DFT results

Within HSE06, cubic Mn$_3$SrTl$_4$F$_{12}$ (space group Im$\bar{3}$m) is found to have a maximum magnitude of the atomic-sphere moment μ(Mn) of 4.18 Bohr magnetons.

monoclinic WLiBr$_6$ (space group C2/m) was studied in HSE06, where its maximum magnitude of the atomic-sphere moment μ(W) equals 0.68 Bohr magnetons.

tetragonal FeSr$_2$O$_3$Br (space group P4/nmm) was studied in HSE06, where its maximum magnitude of the atomic-sphere moment μ(Fe) equals 3.81 Bohr magnetons and its maximum magnitude of the atomic-sphere moment μ(O) equals 0.20 Bohr magnetons.

Within HSE06, MnP2O6 (space group C2/c) is found to have a maximum magnitude of the atomic-sphere moment μ(Mn) of 4.25 Bohr magnetons.

Within HSE06, monoclinic CoKRbCl$_4$ (space group P2$_1$/m) is found to have a maximum magnitude of the atomic-sphere moment μ(Co) of 2.58 Bohr magnetons.

Within HSE06, cubic Sn$_3$MnSr$_4$O$_{12}$ (space group Im$\bar{3}$m) is found to have a maximum magnitude of the atomic-sphere moment μ(Mn) of 2.67 Bohr magnetons.

Within HSE06, Ba3ScIr2O9 (space group P-3m1) is found to have a maximum magnitude of the atomic-sphere moment μ(Ir) of 0.74 Bohr magnetons and a maximum magnitude of the atomic-sphere moment μ(O) of 0.21 Bohr magnetons.

Within HSE06, monoclinic VSF$_3$ (space group P2$_1$/c) is found to have a maximum magnitude of the atomic-sphere moment μ(V) of 1.41 Bohr magnetons.